DFT results

* Ca2Rh5Ga2Si in P4/mbm: DFT (r2SCAN) shortest Rh–Ga bond length 2.44 Å, shortest Rh–Si bond length 2.54 Å, shortest Ca–Ga bond length 2.83 Å
* C11H17NO3 in P1: r2SCAN+D3(BJ) (remark: doubtful) average electron effective mass 4.46 m_0
* BaSr2Te3 in P-3m1, electron transport: HSE06 + SOC Seebeck coefficient at 900 K and a carrier concentration of 1e+18 cm⁻³ -624 uV/K, Seebeck coefficient at 900 K and a carrier concentration of 1e+19 cm⁻³ -426 uV/K, Seebeck coefficient at 900 K and a carrier concentration of 1e+20 cm⁻³ -233 uV/K, Seebeck coefficient at 900 K and a carrier concentration of 1e+21 cm⁻³ -76 uV/K
* Sc2VO4(AsO4) in I-4m2, positive charge carriers (holes): r2SCAN + SOC Seebeck coefficient at 300 K and a carrier concentration of 1e+18 cm⁻³ 678 uV/K, Seebeck coefficient at 300 K and a carrier concentration of 1e+19 cm⁻³ 480 uV/K, Seebeck coefficient at 300 K and a carrier concentration of 1e+20 cm⁻³ 284 uV/K, Seebeck coefficient at 300 K and a carrier concentration of 1e+21 cm⁻³ 116 uV/K
* MgHgSe2 in Pmn21: ensemble Monte Carlo (on r2SCAN's valleys corrected by HSE06) electron peak velocity v_peak 1.70 10⁷ cm/s, electric field to reach 90% of the maximum electron drift velocity 26 kV/cm, electron drift mobility in the field direction from Monte Carlo simulation 650 cm² V⁻¹ s⁻¹, average electron velocity over the first 50 nm at 100 kV/cm 3.09 10⁷ cm/s
* Na2CaP2O7 in P-1: DFT (r2SCAN) electron DOS mass mde 0.53 m_0, conduction band effective density of states Nc at 300 K 9.8e+18 cm⁻³, energy separation between the two lowest conduction bands 1.96 eV, effective mass (holes) 20 m_0, mh* (DOS) 22 m_0, valence band effective density of states Nv at 300 K 2.5e+21 cm⁻³
* SrCaPdGa in Amm2: DFT (r2SCAN) formation energy per atom -0.6 eV atom⁻¹
* tetragonal CsN3: DFT (r2SCAN) E_hull 0.0 meV atom⁻¹, E_coh 3.95 eV atom⁻¹, mass per unit volume 3.32 g/cm³; vs experiment: density = 3.5 g/cm³ (approximate)
* Cs3Rb2InCl6 in C2/m: r2SCAN+rVV10 electron DOS mass mde 1.6 m_0, conduction band effective density of states Nc at 300 K 5e+19 cm⁻³, energy separation between the two lowest conduction bands 0.58 eV, effective mass (holes) 4.3 m_0, mh* (DOS) 4.8 m_0, valence band effective density of states Nv at 300 K 2.6e+20 cm⁻³
* Ag2CdGeTeSe3 in Cm, Sr-for-Ag substitution, defect formation energy minimized over growth conditions: r2SCAN+rVV10 with HSE06 band edges formation energy for EF in the middle of the band gap 1.38 eV
* Bi5Cu4S10 in C2/m: DFT (r2SCAN) volume-normalised absorption cross-section of a small spherical particle in water over 400–700 nm 6.8 μm²/μm³, volume-normalised absorption cross-section of a small spherical particle in water over 700–1350 nm 1.1 μm²/μm³
* HfZrV2C2N2 in C2/m: r2SCAN+D3(BJ) D(E) averaged from about 0.4 eV below to about 0.4 eV above EF 0.503 states/eV per atom, spin polarisation near the Fermi level 55.51 %, largest atomic spin magnetic moment 1.760 Bohr magnetons
* β-HfNCl: r2SCAN+rVV10 phonon cutoff frequency 751 1/cm, ωLO,max at Γ 706 1/cm, average phonon frequency ⟨ω⟩ 313 1/cm, Debye temperature ΘD based on the mean phonon frequency ⟨ω⟩ 601 K, maximum phonon gap width Δω_max 176 1/cm, energy of zero-point lattice vibrations 58.3 meV atom⁻¹
* cubic YHO in F-43m: DFT (r2SCAN) computed band-gap energy 4.2 eV; vs experiment: YHO (fcc): optical gap = 3.6 eV (film, direct allowed transitions, approximate value)
* Mg4Te3S in Pmn21, Al on Mg's site, site 2a at 0 0.83 0.45, in the growth that favours it most: r2SCAN+rVV10 with HSE06 band edges formation energy at the VBM for charge state +1 -1.62 eV, formation energy at the VBM for charge state -1 4.15 eV
* IrPd12Pt3 in P4/mmm: DFT (r2SCAN) worst-axis ρ0λ 9.31 ×10⁻¹⁶ Ω m², spin polarization P of the electric current -9 %
* Pt2Ni3CuAl6 in Cm, Au-for-Pt substitution (next to 8 Al, 1 Cu, 4 Ni and 1 Pt), 1 of 6 replaced: DFT (r2SCAN) energy of substitution 1.7 eV
* Mg2SnO4 in Pbam: DFT (r2SCAN) root mean square displacement (RMSD) of O along the crystallographic a axis at 298 K 0.072 Å, root mean square displacement (RMSD) of O along the crystallographic b axis at 298 K 0.072 Å, rms vibrational amplitude of oxygen in the c direction at 298 K 0.069 Å
* Tl2ZrI4Cl2 in C2/m: r2SCAN+rVV10 conduction-band effective mass along b 0.76 m_0, electron effective mass along a direction 7° from [001] 0.91 m_0, effective mass of conduction electrons along a direction inclined 7° to the reciprocal lattice vector a* 4.3 m_0
* Cs2NpCl4F2 in C2/m: r2SCAN+rVV10 formation energy per atom -2.8 eV atom⁻¹
* beta-Ca3N2: DFT (r2SCAN) shear modulus 41.2 GPa, Young's modulus (Y) 105 GPa, Poisson ratio 0.27, mass per unit volume 2.72 g/cm³, hydrostatic bulk modulus 76.5 GPa, A^U 0.11; vs experiment: Ca3N2 (β, pseudohexagonal): density = 2.67 g/cm³ (theoretical density)
* Rb2MnBr6 in Fm-3m: r2SCAN+U+rVV10 principal EFG component Vzz at the Rb site 0.00 ×10²¹ V/m², principal EFG component Vzz at the Mn site 0.009 ×10²¹ V/m², asymmetry parameter η of the Mn EFG tensor 0.00, absolute value of eQV_zz/h at the manganese nucleus 0.073 MHz, highest ν_NQR(Mn) 0.022 MHz, principal EFG component Vzz at the Br site 41.0 ×10²¹ V/m²
* Fm-3m GeTe(110) on Fd-3m Y2Ti2O7(110): r2SCAN+rVV10 ideal work of separation 0.46 J m⁻², shortest distance across the interface 1.84 Å, dipole-induced potential shift at the interface 1.37 eV
* Mn3Rh4Sb in I4/mmm: DFT (r2SCAN) Fermi-level DOS projected onto Mn 3d orbitals (per eV per Mn atom) 0.12, Fermi-level DOS projected onto Rh 4d orbitals (per eV per Rh atom) 0.19, Fermi-level DOS projected onto Sb 5s orbitals (per eV per Sb atom) 0.016, Fermi-level DOS projected onto Sb 5p orbitals (per eV per Sb atom) 0.16